{"formula": "Ba4Co4SiGe3", "sg": "I4mm", "case": "+0.5% biaxial strain in the (001) plane", "xc": "r2SCAN", "unit-cell edge length a [Å]": 5.678, "cell parameter along the c axis [Å]": 20.18, "volumetric mass density [g/cm³]": 5.263, "mean nearest-neighbour distance [Å]": 2.625, "shortest Ge–X distance (X in the first shell) [Å]": 2.333, "maximum first-shell Ge–neighbour separation r_max [Å]": 2.334}
{"formula": "MgGeS₂", "sg": "R3̄m, no. 166", "xc": "PET-OMat-S (machine-learned potential)", "cell volume per atom [Å^3/atom]": 19.2}
{"formula": "Sr₂Ag₄In₃", "sg": "Cmce, no. 64", "xc": "r2SCAN", "absorptive part of the interband relative permittivity at 0.5 eV": 105, "absorptive part of the interband relative permittivity at 0.75 eV": 67, "absorptive part of the interband relative permittivity at 1 eV": 41, "absorptive part of the interband relative permittivity at 1.25 eV": 32, "absorptive part of the interband relative permittivity at 1.5 eV": 20, "absorptive part of the interband relative permittivity at 2 eV": 12}
{"formula": "MnVSb₂O₈", "sg": "Cmmm, no. 65", "case": "(010) face, thickness t = 9.8 Å", "xc": "HSE06", "remark": "doubtful", "E_vac − E_CBM [eV]": 5.36}